First-principles data

## SnCSi6 in I2_12_12_1
PBEsol results
conventional cell volume: 583.2 Å³
number of atoms in the cell: 32

## Ga5N3As2 in R3m
r2SCAN results
conventional cell volume (hexagonal axes): 465.5 Å³
number of atoms in the cell: 30
volume per atom: 15.52 Å³